Crystal  Symmetry  Functional  Remark  Bulk modulus divided by modulus of rigidity  Longitudinal speed of sound [km/s]  Transverse sound velocity [km/s]  Average sound velocity [km/s]  T$_D$ [K]  Minimal lattice thermal conductivity (k$_{min}$) [W/mK]
Ti5Nb2Mo5  C2/m  r2SCAN  metallic, and in good metals electrons carry most of the heat  3.38  5.72  2.64  2.97  349  0.95